crystal & theory & remark & result \\
\hline
HgI2(001)/LaOS(201) heterointerface & r2SCAN+rVV10 with HSE06 band edges & - & valence offset (film less substrate) -1.38 eV; conduction offset (film less substrate) -2.12 eV \\
ZnTe(111)B/rhombohedral Al2O3(0001) heterointerface, coincidence cell 2 & r2SCAN+rVV10 with HSE06 band edges & - & valence offset (film less substrate) 2.52 eV; conduction offset (film less substrate) -3.64 eV \\
Bi2GeO5(100)/Ta3N5(110) heterointerface & r2SCAN+rVV10 with HSE06 band edges & - & valence offset (film less substrate) -1.61 eV \\
I4/mmm OsAl2(101) on Fd-3m Si(110) & r2SCAN+rVV10 with HSE06 band edges & - & valence offset (film less substrate) 0.232 eV; conduction offset (film less substrate) 0.150 eV \\
CaF2(110)/ThO2(110) heterointerface, coincidence cell 2 & r2SCAN+rVV10 with HSE06 band edges & - & valence offset (film less substrate) -2.74 eV; conduction offset (film less substrate) 0.725 eV \\
GdGaO3(100)/MgSc2S4(110) heterointerface & r2SCAN+rVV10 with HSE06 band edges & 4f levels left out & valence offset (film less substrate) -2.62 eV; conduction offset (film less substrate) 0.593 eV \\
MgTiO3(01-12)/monoclinic HfZrO4(10-2) [ferroelectric hafnia (210)] heterointerface & r2SCAN+rVV10 with HSE06 band edges & - & valence offset (film less substrate) -0.25 eV; conduction offset (film less substrate) -0.70 eV \\
I4/mmm Sr2ZnN2(001) on I4/mmm BaO2(001) & r2SCAN+rVV10 with HSE06 band edges & - & valence offset (film less substrate) 2.45 eV; conduction offset (film less substrate) 0.22 eV \\
AlAs(110)/Bi2O2Se(103) heterointerface & r2SCAN+rVV10 with HSE06 band edges & - & valence offset (film less substrate) 0.63 eV \\
KTbS2(10-14)/orthorhombic CsPbBr3(010) heterointerface & r2SCAN+rVV10 with HSE06 band edges & 4f levels left out & valence offset (film less substrate) -0.395 eV; conduction offset (film less substrate) 1.08 eV \\
SiSe2(110)/KAlF4(001) heterointerface & r2SCAN+rVV10 with HSE06 band edges & - & valence offset (film less substrate) 2.33 eV; conduction offset (film less substrate) -4.71 eV \\
P-3m1 Tm2O2S(0001) on Fddd InOF(011) & r2SCAN+rVV10 with HSE06 band edges & 4f levels left out & valence offset (film less substrate) 1.42 eV; conduction offset (film less substrate) 2.41 eV \\
PbS(110)/Ca2SiO4(100) heterointerface & r2SCAN+rVV10 with HSE06 band edges & - & valence offset (film less substrate) 3.09 eV; conduction offset (film less substrate) -2.39 eV \\
NaInSe2(10-11)/TlErS2(0001) heterointerface & r2SCAN+rVV10 with HSE06 band edges & 4f levels left out & valence offset (film less substrate) -0.829 eV; conduction offset (film less substrate) -0.860 eV \\
Pb2ZrTiO6(110) [perovskite (100)]/tetragonal ZrO2(001) heterointerface & r2SCAN+rVV10 with HSE06 band edges & - & valence offset (film less substrate) 1.56 eV \\
I-42d CuGaS2(103) on I-42d CuAlS2(103), fit 4 & r2SCAN+rVV10 & not checked against measurements & valence offset (film less substrate) 0.18 eV; conduction offset (film less substrate) -0.78 eV \\
InGaSb2(112) [zincblende (110)]/AgAlTe2(110) heterointerface, coincidence cell 2 & r2SCAN+rVV10 with HSE06 band edges & not checked against measurements & valence offset (film less substrate) 0.93 eV; conduction offset (film less substrate) -0.92 eV \\
Ba2OTe(001)/TiS3(001) heterointerface & r2SCAN+rVV10 with HSE06 band edges & - & valence offset (film less substrate) 0.615 eV; conduction offset (film less substrate) 1.94 eV \\
hexagonal CdS(10-10)/V2O5(001) heterointerface & r2SCAN+rVV10 with HSE06 band edges & - & valence offset (film less substrate) 1.97 eV; conduction offset (film less substrate) 1.33 eV \\
As2Te3(001)/AlP(100) heterointerface & r2SCAN+rVV10 with HSE06 band edges & - & valence offset (film less substrate) 1.02 eV; conduction offset (film less substrate) -0.58 eV \\
PbSe(100)/SnO2(100) heterointerface & r2SCAN+rVV10 with HSE06 band edges & - & valence offset (film less substrate) 3.59 eV \\
Na2S5(110)/AlInAs2(112) [zincblende (110)] heterointerface & r2SCAN+rVV10 with HSE06 band edges & - & valence offset (film less substrate) -1.06 eV; conduction offset (film less substrate) 0.32 eV \\
AgGaSe2(103)/CuAlTe2(103) heterointerface & r2SCAN+rVV10 with HSE06 band edges & not checked against measurements & valence offset (film less substrate) -0.57 eV; conduction offset (film less substrate) -1.29 eV \\
TlInSe2(211)/monoclinic Ga2O3(100) heterointerface & r2SCAN+rVV10 with HSE06 band edges & - & valence offset (film less substrate) 3.25 eV \\